We ran r2SCAN+U+rVV10 on RbTlWCl₆ in P3̄1c and found that its magnetic moment is 0.0 μB per atom.
We ran r2SCAN+rVV10 on RbCrP₂Se₅S₂ in C2 and found that its magnetic moment is 0.0 μB per atom.
When CaNpO4 in C2/m is calculated with r²SCAN, the electron effective mass is 9.40 electron masses.
When Fe hopping between interstitial positions in ZrO₂ (monoclinic, q = +3, unpaired electrons: 3) is calculated with RPA+ on r2SCAN's orbitals (remark: If the spin changes on the way, to 5 unpaired electrons, the barrier in r2SCAN could be as low as 2.87 eV; If the spin changes on the way, to 5 unpaired electrons, the barrier in HSE06 could be as low as 2.59 eV; this method missed its lab check), the migration barrier (along [1 0 1]) is 3.10 eV.
When Ti₄Be₅Si₃ in Pmn2₁ is calculated with phonons alone in r2SCAN, at 300 K, the mean free path of electrons at 300 K in r2SCAN, with any correction for spin-orbit coupling is 6.3 nm and the phonon-limited resistivity at 300 K is 27.56 μΩ cm.
We ran r²SCAN on YFePd₆ in P4/mmm and found that its magnetic moment is 0.5 μB per atom.
When La₀.₄₂Ta₀.₃₁Ge₀.₂₇O₁.₉₄₅ glass is calculated with r2SCAN+rVV10 (remark: a learned potential made the glass), the density is 6.410 g/cm³, the Young's modulus is 84.070 GPa, the mean coordination of the cations is 6.070, the mean bond length is 2.217 Å and the formation energy is -3.031 eV/atom.
We ran r²SCAN on NaNiMnTe₃ in P2₁/m and found that its mean Bader charge (Na) is 0.86 e, its mean Bader charge (Ni) is 0.12 e, its mean Bader charge (Mn) is 0.95 e and its mean Bader charge (Te) is -0.64 e.
When Ca₃Sn₂Si₄O₁₄ in C2/c is calculated with r²SCAN, the mean Bader charge (Ca) is 1.66 e, the mean Bader charge (Sn) is 2.01 e, the mean Bader charge (Si) is 3.31 e and the mean Bader charge (O) is -1.59 e.
We ran r²SCAN on Mg₂₃Ga₆ in Fm3̄m and found that its states at the Fermi level is 0.37 per eV per atom.
We ran PET-OMat-S (machine-learned potential) on a (0 1 0)-oriented Ca₃Ni₂Ga₄ surface in C2/m (d_slab = 6.4 Å) and found that its surface energy is 0.9 J/m².
We ran r2SCAN shifted to the HSE06 gap on Ba₂RuOF₆ in Cc (remark: The value of electronic_permittivity lies beyond what a crystal can have, so it's doubtful) and found that its onset of direct absorption at 10 per μm is 0.36 eV and its efficiency of an ideal solar cell 0.5 μm thick by direct absorption is 6.8 %.
When Rb₃Rh₂O₆ in R3̄ is calculated with r²SCAN, the volume is 18 Å³ per atom.
We ran r²SCAN on YB₄ in P4/mbm and found that its unscreened plasma energy of free electrons is 3.37 eV, its least unscreened plasma energy over polarisations is 2.88 eV, its lowest plasmon is 2.28 eV, its width of clear window above plasmon is 0.00 eV, its sunlight absorbed by an opaque piece is 50 % and its daylight through a 10 nm film is 51 %.
When Sr₂Re₆S₁₁ in R3̄c (evaluated at temperature T = 600 K) is calculated with r²SCAN, the lattice thermal conductivity is 0.96 W/(m K), the isotopically pure lattice thermal conductivity is 0.97 W/(m K), the lattice thermal conductivity in 100 nm grains is 0.77 W/(m K), the lattice thermal diffusivity is 0.48 mm²/s, the isochoric heat capacity is 2.00 MJ/(m³ K) and the heat capacity weighted anharmonic linewidth percent of frequency is 2.5.
When CoPO₄ in Pnma (evaluated at temperature T = 300 K) is calculated with r2SCAN+U, the frequency below which heat is carried (50%) is 71 cm-1 and the frequency below which heat is carried (90%) is 169 cm-1.